Computed values

DFT (PBEsol) run on Pb4P5N3 in R3 finished: mean atomic volume = 21 Å^3/atom
DFT (r2SCAN) run on dysprosium platinum boride DyPt3B in P4mm finished: Re(ε) at 633 nm = 1.3, imaginary dielectric function ε2(633 nm) = 37